DFT results

We ran r2SCAN on Sc2SnGeO7 (space group Cm) (remark: doubtful: the cell and its end members may not have kept one structure) and found that its energy of mixing from Sc2Ge2O7 and Sc2Sn2O7 in the C2/m structure is -3.511 meV/atom.